Simulation summary

r²SCAN gives monoclinic AgF5Ge (#15) a square root of the a-axis mean-square displacement of Ag at 298 K of 0.144 Å, a u_rms(Ag) along b at 298 K of 0.144 Å, an rms displacement of Ag along c at 298 K of 0.125 Å, a square root of the a-axis mean-square displacement of Ge at 298 K of 0.111 Å, a u_rms(Ge) along b at 298 K of 0.120 Å and an rms displacement of Ge along c at 298 K of 0.116 Å.

r²SCAN predicts that CaMn2Bi2 (P21/m) has a square root of the a-axis mean-square displacement of Bi at 298 K of 0.113 Å, a u_rms(Bi) along b at 298 K of 0.127 Å and an rms displacement of Bi along c at 298 K of 0.117 Å.

r²SCAN predicts that monoclinic O4SnZr (#15) has a square root of the a-axis mean-square displacement of Zr at 298 K of 0.060 Å, a u_rms(Zr) along b at 298 K of 0.058 Å, an rms displacement of Zr along c at 298 K of 0.061 Å, a square root of the a-axis mean-square displacement of Sn at 298 K of 0.053 Å, a u_rms(Sn) along b at 298 K of 0.060 Å and an rms displacement of Sn along c at 298 K of 0.050 Å.

r²SCAN+rVV10 predicts that monoclinic H3NdO9S2 (#14) has a square root of the a-axis mean-square displacement of S at 298 K of 0.092 Å, a u_rms(S) along b at 298 K of 0.080 Å, an rms displacement of S along c at 298 K of 0.082 Å, a square root of the a-axis mean-square displacement of O at 298 K of 0.119 Å, a u_rms(O) along b at 298 K of 0.114 Å and an rms displacement of O along c at 298 K of 0.112 Å.

r²SCAN predicts that tetragonal CoCu2O2S2Sr2 (#139) has an rms displacement of Sr along c at 298 K of 0.087 Å, a u_rms,⊥c(Sr, 298 K) of 0.084 Å, an rms displacement of Cu along c at 298 K of 0.130 Å, a u_rms,⊥c(Cu, 298 K) of 0.147 Å, an rms displacement of Co along c at 298 K of 0.104 Å and a u_rms,⊥c(Co, 298 K) of 0.065 Å.

r²SCAN gives orthorhombic LiZnAsO4·H2O (#33) a square root of the a-axis mean-square displacement of H at 298 K of 0.233 Å, a u_rms(H) along b at 298 K of 0.247 Å, an rms displacement of H along c at 298 K of 0.356 Å, a square root of the a-axis mean-square displacement of As at 298 K of 0.094 Å, a u_rms(As) along b at 298 K of 0.094 Å and an rms displacement of As along c at 298 K of 0.090 Å.

r²SCAN predicts that SrAlSiN3 (P21) has a square root of the a-axis mean-square displacement of Si at 298 K of 0.052 Å, a u_rms(Si) along b at 298 K of 0.052 Å, an rms displacement of Si along c at 298 K of 0.054 Å, a square root of the a-axis mean-square displacement of N at 298 K of 0.071 Å, a u_rms(N) along b at 298 K of 0.065 Å and an rms displacement of N along c at 298 K of 0.070 Å.

r²SCAN gives Ba2GeN2 (Cmce) a square root of the a-axis mean-square displacement of Ba at 298 K of 0.114 Å, a u_rms(Ba) along b at 298 K of 0.104 Å, an rms displacement of Ba along c at 298 K of 0.109 Å, a square root of the a-axis mean-square displacement of Ge at 298 K of 0.119 Å, a u_rms(Ge) along b at 298 K of 0.096 Å and an rms displacement of Ge along c at 298 K of 0.104 Å.

r²SCAN predicts that monoclinic AgO4Te (#14) has a square root of the a-axis mean-square displacement of O at 298 K of 0.084 Å, a u_rms(O) along b at 298 K of 0.083 Å and an rms displacement of O along c at 298 K of 0.078 Å.

r²SCAN+U gives monoclinic Ca2MnO6Ti (#14) a square root of the a-axis mean-square displacement of Ti at 298 K of 0.059 Å, a u_rms(Ti) along b at 298 K of 0.059 Å, an rms displacement of Ti along c at 298 K of 0.059 Å, a square root of the a-axis mean-square displacement of O at 298 K of 0.073 Å, a u_rms(O) along b at 298 K of 0.076 Å and an rms displacement of O along c at 298 K of 0.074 Å.

r²SCAN predicts that triclinic tetralithium diphosphate (Li4P2O7) (#2) has a square root of the a-axis mean-square displacement of Li at 298 K of 0.108 Å, a u_rms(Li) along b at 298 K of 0.128 Å, an rms displacement of Li along c at 298 K of 0.107 Å, a square root of the a-axis mean-square displacement of P at 298 K of 0.077 Å, a u_rms(P) along b at 298 K of 0.081 Å and an rms displacement of P along c at 298 K of 0.075 Å.

r²SCAN gives alpha-trizinc diphosphate a square root of the a-axis mean-square displacement of Zn at 298 K of 0.104 Å, a u_rms(Zn) along b at 298 K of 0.099 Å, an rms displacement of Zn along c at 298 K of 0.116 Å, a square root of the a-axis mean-square displacement of P at 298 K of 0.085 Å, a u_rms(P) along b at 298 K of 0.084 Å and an rms displacement of P along c at 298 K of 0.098 Å.

r²SCAN predicts that orthorhombic CoPd2Te2 (#72) has a square root of the a-axis mean-square displacement of Te at 298 K of 0.082 Å, a u_rms(Te) along b at 298 K of 0.081 Å and an rms displacement of Te along c at 298 K of 0.082 Å.

r²SCAN predicts that orthorhombic GeKNaO3 (#33) has a square root of the a-axis mean-square displacement of Ge at 298 K of 0.084 Å, a u_rms(Ge) along b at 298 K of 0.083 Å, an rms displacement of Ge along c at 298 K of 0.081 Å, a square root of the a-axis mean-square displacement of O at 298 K of 0.120 Å, a u_rms(O) along b at 298 K of 0.112 Å and an rms displacement of O along c at 298 K of 0.111 Å.

r²SCAN+U gives orthorhombic O3VZn (#63) a square root of the a-axis mean-square displacement of O at 298 K of 0.113 Å, a u_rms(O) along b at 298 K of 0.101 Å and an rms displacement of O along c at 298 K of 0.113 Å.

r²SCAN gives Ca2P2Se6 (P21/c) a square root of the a-axis mean-square displacement of Se at 298 K of 0.118 Å, a u_rms(Se) along b at 298 K of 0.118 Å and an rms displacement of Se along c at 298 K of 0.120 Å.